Simulation summary

| Compound | Space group | Functional | Result |
|---|---|---|---|
| AgMgSrZn2 | Imm2 | r2SCAN | K0 48 GPa |
| BaAg2Bi2 | I4/mmm | r2SCAN+rVV10 | first-neighbor distance r(Ag–Bi) 2.90 Å; first-neighbor distance r(Ba–Bi) 3.76 Å |